Simulation summary

With optB86b-vdW, we obtain for tetragonal PdSc2RuTe2 (palladium scandium ruthenium telluride) (P-4m2, no. 115) a net magnetic moment per f.u. of 0.00 Bohr magnetons.
With GGA-PBEsol, we obtain for hexagonal Sm3Lu3MoTe2 (samarium lutetium molybdenum telluride) (P-62m, no. 189) (remark: 4f moments left out) a net magnetic moment per f.u. of 0.00 Bohr magnetons.